Simulation summary

When Pb4 Se2 Sn1 Te3 (Imm2) (+4.5% biaxial strain in the (010) plane) is calculated with GGA-PBEsol, the hole mass (harmonic mean over directions) is 0.157 m_e, the energy relative to the unstrained cell is 37.47 meV/atom and the mean in-plane stress, positive in tension is 3.379 GPa.

When Ca1 Ga2 Se2 Te2 (Cccm) is calculated with TASK, the hole mass (harmonic mean over directions) is 0.573 m_e.